At the PET-OMat-S (machine-learned potential) level, Cd2MnS3 in P63mc (remark: not the ground state) shows a volume of the conventional unit cell of 297.5 Å³ and a number of formula units Z of 2. According to PET-OMat-S (machine-learned potential), TaCu2Al in P4/mmm has a unit cell volume (4 atoms) of 56.06 Å³.